When orthorhombic Sr₂Sn (Pnma) is calculated with r²SCAN, the mass density is 4.25 g cm⁻³, the energy above the lowest-energy combination of other phases is -65 meV per atom and the cohesive energy per atom is 3.04 eV/atom. As measured, it has a density of 4.29 g/cm³ (NiSiTi type, X-ray diffraction). We ran MACE-MPA-0 (machine-learned potential) on cubic NaIn (Fd-3m) ((001) biaxial strain, ε∥ = +2.4%, ε⊥ = 0) (remark: without LO-TO splitting) and found that its top zone-centre optical mode is 151 cm^-1. When cubic uranium dinitride (Fm-3m) (spin-restricted) is calculated with r2SCAN+U, the mass density is 12.08 g cm⁻³. As measured, UN2 (cubic, Fm-3m) has a density of 11.73 g/cm³ (theoretical density). When MgPtSb (F-43m) (on the lattice of YPtSb) is calculated with PBEsol, the mean NN distance is 2.827 Å and the Mg-site bond length averaged over the 4 nearest neighbours is 2.827 Å. When tetragonal TiVC₂ (P4/mmm) is calculated with MACE-MPA-0 (machine-learned potential), the lowest zone-center optical phonon frequency (negative if imaginary) is 241.3 cm^-1. We ran r2SCAN+rVV10 on TlAgCd2S4 (Pc) and found that its mass density is 5.49 g cm⁻³, its energy above the lowest-energy combination of other phases is 19 meV per atom and its cohesive energy per atom is 3.05 eV/atom. When orthorhombic Rb₂CuF₄ (Cmce) is calculated with r²SCAN, the mass density is 4.32 g cm⁻³, the energy above the lowest-energy combination of other phases is -28 meV per atom and the cohesive energy per atom is 3.82 eV/atom. We ran r2SCAN+rVV10 on hexagonal La₃TiAs₅ (P6₃/mcm) and found that its atomic volume is 23.0 Å³ per atom.